Calculated properties

With HSE06 fit to orders, we obtain for VF$_{2}$ (vanadium(II) fluoride) [No. 31] (transition: Néel) a HSE06 Weiss constant from a fit to ordered spin states of -77 K. As measured, VF2 (tetragonal, P42/mnm) has a Curie-Weiss temperature of -80 K.